* bismuth indium selenide BiInSe₃ in R3m: HSE06+D3 volume of the conventional unit cell (hexagonal axes, 15 atoms) 421.1 Å³, volume per atom 28.07 Å³
* FO₄Rb₃Te in P-43m: DFT-r2SCAN volume of the conventional unit cell 205.0 Å³, number of formula units Z 1
* cesium hexachloroplumbate(IV) in P-3m1: DFT-HSE06 volume of the conventional unit cell 305.7 Å³, number of atoms in the cell 9, volume per atom 33.97 Å³
* barium calcium antimonide BaCaSb₄ in Pm: PET-OMat-S (machine-learned potential) volume of the conventional unit cell 197.9 Å³, number of formula units Z 1
* intermetallic Y₂Mg₃Ru in P4/mmm: DFT-r2SCAN volume of the conventional unit cell (Z = 1) 142.0 Å³
* cobalt arsenide in P6₃/mmc: PET-OMAD-S (machine-learned potential) volume of the conventional unit cell (Z = 2) 53.20 Å³
* CuAu-I-type MnPd: DFT-r2SCAN volume of the conventional unit cell (Z = 1) 29.48 Å³
* Hf3Sn in P63/mmc: MACE-MPA-0 (machine-learned potential) volume of the conventional unit cell 173.2 Å³, number of atoms in the cell 8, volume per atom 21.65 Å³
* potassium zirconium oxide K₂Zr₂O₅ in Pnna: r2SCAN+U volume of the conventional unit cell 551.5 Å³, number of formula units Z 4
* strontium zirconium selenide in Pnma: DFT-r2SCAN volume of the conventional unit cell (20 atoms) 525.4 Å³, volume per atom 26.27 Å³
* CuZnP in F-43m: DFT-r2SCAN volume of the conventional unit cell 178.3 Å³, number of atoms in the cell 12, volume per atom 14.86 Å³
* rhodium metal in I4/mmm: rev-vdW-DF2 volume of the conventional unit cell (2 atoms) 28.63 Å³, volume per atom 14.31 Å³